First-principles data

We ran r2SCAN on BiCuSr in P63/mmc, no. 194 and found that its net magnetic moment per f.u. is 0.00 Bohr magnetons. When SrHfP2 in R-3m is calculated with r²SCAN+rVV10, the magnetic moment is 0.00 μB per formula unit. When CoGaPt6 in P4/mmm, no. 123 is calculated with r2SCAN, the net magnetic moment is 0.00 μB per formula unit. When L21 AlCo2Ta is calculated with r²SCAN+rVV10, the magnetic moment per formula unit is 2.0 μB. When L21 Ag2InTm is calculated with r²SCAN+rVV10 (remark: other calculations of this phase find no net moment), the total magnetic moment is 1.59 μB per formula unit. When Li2InBi in Fm-3m is calculated with r²SCAN+rVV10, the magnetic moment is 0.00 μB per formula unit. We ran PBEsol on TiMnCo4Sn2 in P4/nmm (remark: another spin order may be lower) and found that its net magnetic moment is 7.00 μB/formula unit. We ran r2SCAN on Pt5AuSn2 in I4mm and found that its magnetic moment is 0.00 μB/formula unit. When Mn2Mg5Ga in Pbam is calculated with PBEsol (remark: another spin order may be lower), the total magnetic moment is 6.36 μB/formula unit. We ran r2SCAN on AlCu3Se4 in I-42m, no. 121 and found that its net moment per formula unit is 0.00 μB. We ran r2SCAN on CoHf2P in Pmmn, no. 59 and found that its magnetic moment is 0.00 μB/formula unit. When CoK3S3 in C2/m, no. 12 is calculated with r2SCAN, the magnetic moment is 0.00 μB per formula unit. We ran TM on F4FeMn3Se4 in P3m1, no. 156 (remark: another spin order may be lower) and found that its magnetic moment per formula unit is 14.45 μB. We ran r²SCAN+rVV10 on CsTcHCl6 in Cm and found that its net magnetic moment per f.u. is 0.00 Bohr magnetons. We ran r2SCAN on AlGaLa2O6 in R-3, no. 148 and found that its total magnetic moment is 0.00 μB per formula unit. We ran r2SCAN on NaNb4O10 in Cmmm, no. 65 and found that its total magnetic moment is 0.00 μB/formula unit. When calcite-type BO3V in R-3c, no. 167 is calculated with SCAN, the net moment per formula unit is 2.0 μB. When CoS7ScY3 in P63, no. 173 is calculated with PBEsol (remark: another spin order may be lower), the net magnetic moment is 1.00 μB/formula unit. We ran r2SCAN on Ac5O12Tc2 in C2/m, no. 12 and found that its total magnetic moment is 0.00 μB per formula unit. We ran PBE on Ca4LaPt2 in C2/c, no. 15 and found that its total spin moment is 0.00 μB per formula unit. We ran HSE06 on LaMo2O9Sb in C2/c, no. 15 and found that its magnetic moment is 0.00 μB/formula unit. When PtSbTe in P213, no. 198 is calculated with r2SCAN, the magnetic moment is 0.00 μB per formula unit. When MnTe in Fm-3m, no. 225 is calculated with SCAN (remark: not the ground state), the magnetic moment is 4.93 μB per formula unit. We ran PBE on Ni6PdPt in P4/mmm, no. 123 and found that its magnetic moment per formula unit is 4.83 μB. We ran r2SCAN on Ho4OsCu3 in Cmmm (remark: 4f moments left out) and found that its magnetic moment per formula unit is 0.00 μB. When Cl5IY2 in Amm2, no. 38 is calculated with r²SCAN+rVV10, the magnetic moment is 0.00 μB per formula unit. We ran PBE+U on AgCoCsF4 in P21/c, no. 14 (remark: another spin order may be lower) and found that its net moment per formula unit is 3.00 μB. When BFe6Ge2 in P-62m, no. 189 is calculated with rMGGAC, the magnetic moment is 13.86 μB/formula unit. We ran r2SCAN on Sc6In2O in Fm-3m and found that its magnetic moment is 3.80 μB/formula unit. We ran r2SCAN on Ga3Ni4Si in R3, no. 146 and found that its magnetic moment is 0.00 μB per formula unit. When RbTaCl6 in Fm-3m is calculated with r²SCAN+rVV10, the net magnetic moment per f.u. is 0.00 Bohr magnetons. We ran r²SCAN+rVV10 on Al2As3In in Cmc21, no. 36 and found that its total spin moment is 0.00 μB per formula unit.